DFT results

compound  symmetry  case  theory  remark  result  measured
RaRhIrO6  P312  -  r2SCAN  -  energy above hull 31 meV/atom; cohesive energy 4.82 eV/atom; states at Fermi level 0.21 per eV per atom; unenhanced Sommerfeld coefficient 4.50 mJ/(mol K²); density 7.38 g/cm³; formation energy with spin-orbit coupling -1.386 eV/atom  -
InTi3  No. 223  -  r2SCAN  -  energy above hull 18 meV/atom; cohesive energy 4.29 eV/atom; states at Fermi level 1.12 per eV per atom; unenhanced Sommerfeld coefficient 10.60 mJ/(mol K²); density 5.94 g/cm³  -
MnNb2Ti  No. 139  -  r2SCAN  -  energy above hull 87 meV/atom; cohesive energy 5.17 eV/atom; states at Fermi level 0.77 per eV per atom; unenhanced Sommerfeld coefficient 7.28 mJ/(mol K²); density 7.61 g/cm³  -
CuPtCo3  No. 160  -  PBEsol+DMFT  -  electronic heat capacity coefficient γ 105.60 mJ/(mol K²)  -
BiSnAu2  No. 160  -  r2SCAN+rVV10  -  energy above hull 73 meV/atom; cohesive energy 3.41 eV/atom; states at Fermi level 0.43 per eV per atom; unenhanced Sommerfeld coefficient 4.08 mJ/(mol K²); density 12.32 g/cm³; formation energy with spin-orbit coupling 0.029 eV/atom  -
Ga2Rh2Sr3  No. 57  -  r2SCAN  -  energy above hull 52 meV/atom; cohesive energy 3.68 eV/atom; states at Fermi level 0.44 per eV per atom; unenhanced Sommerfeld coefficient 7.21 mJ/(mol K²); density 5.79 g/cm³  -
Ru3Cr2V3  No. 71  -  r2SCAN  -  energy above hull 53 meV/atom; cohesive energy 5.18 eV/atom; states at Fermi level 0.76 per eV per atom; unenhanced Sommerfeld coefficient 14.40 mJ/(mol K²); density 8.75 g/cm³  -
D019 Co3W  No. 194  (10-10)-plane biaxial strain: +3%, cell clamped out of plane  PBEsol+DMFT  -  electronic heat capacity coefficient γ 22.076 mJ/(mol K²)  -
CoTaGe  No. 215  -  PBEsol+DMFT  -  electronic heat capacity coefficient γ 1.233 mJ/(mol K²)  -
scandium(III) fluoride (ScF3)  No. 191  -  r2SCAN  -  isochoric heat capacity (50 K) 18.0 J/(mol K); isochoric heat capacity (100 K) 42.4 J/(mol K); isochoric heat capacity (200 K) 70.4 J/(mol K); isochoric heat capacity (298 K) 83.2 J/(mol K); isochoric heat capacity (600 K) 94.8 J/(mol K); isochoric heat capacity (1000 K) 98.0 J/(mol K)  ScF3 (ReO3 type, Pm-3m): heat capacity 83.3 J/(mol K) (298 K)
Ti6C  No. 162  -  PBEsol+DMFT  -  electronic heat capacity coefficient γ 12.964 mJ/(mol K²)  -
Cu6Sn5 with Ag on 2 of 12 Cu sites and Sb on 2 of 10 Sn sites  -  -  r2SCAN  -  volume change on forming from the elements -5.63 %; heat of formation -0.00197 eV/atom; energy above competing phases 0.035 eV/atom  -
Ni2TaAl  Fm-3m  -  r2SCAN  -  heat capacity at constant pressure at 300 K 96.4 J/(mol K); specific heat at 300 K 0.296 J/(g K); electrons part of heat capacity 1.6 J/(mol K)  -
BiLa2SbTe2  No. 115  -  r2SCAN+rVV10  -  energy above hull 0.0 meV/atom; cohesive energy 4.60 eV/atom; states at Fermi level 0.12 per eV per atom; unenhanced Sommerfeld coefficient 1.62 mJ/(mol K²); density 7.50 g/cm³; formation energy with spin-orbit coupling -1.465 eV/atom  -
AgCo2Zr2  No. 71  -1.5% biaxial strain parallel to (001)  PBEsol+DMFT  -  electronic heat capacity coefficient γ 12.310 mJ/(mol K²)  -
glassy silicon-hydrogen (88 at.% Si and 12 at.% H, mass density 2.167 g cm⁻³)  -  -  r2SCAN+rVV10  a learned potential made the glass  vibrational entropy at 300 K 2.30 k_B per atom; zero-point energy 75.4 meV/atom  -